Crystal, Symmetry, Theory, Unit cell volume [Å³], Number of atoms in the cell
tetragonal NbRuIr2, #123, SCAN, 57.24, 4
monoclinic manganese tetraphosphide, #15, r2SCAN, 596.8, 40